- amorphous Co38Fe41P21: r²SCAN (remark: a learned potential made the glass) phonon entropy S_ph (T = 300 K) 3.38 k_B per atom, zero-point vibrational energy (ZPVE) 40.5 meV/atom
- amorphous Si0.48H0.28C0.18N0.06 (1.951 g/cm3): r2SCAN+rVV10 (remark: a learned potential made the glass; the alloy has partly unmixed) phonon entropy S_ph (T = 300 K) 1.61 k_B per atom, zero-point vibrational energy (ZPVE) 133 meV/atom
- amorphous B14Fe79Si7: r²SCAN (remark: a learned potential made the glass) phonon entropy S_ph (T = 300 K) 3.08 k_B per atom, zero-point vibrational energy (ZPVE) 47.0 meV/atom
- amorphous As49Ge21S10Te20: r2SCAN+rVV10 (remark: a learned potential made the glass) phonon entropy S_ph (T = 300 K) 4.69 k_B per atom, zero-point vibrational energy (ZPVE) 28.3 meV/atom